First-principles data

formula  symmetry  system  functional  theoretical band gap [eV]
Pt2Ga3  P-3m1, No. 164  at the lattice parameters of Pt2Al3  DFT-r2SCAN  0.00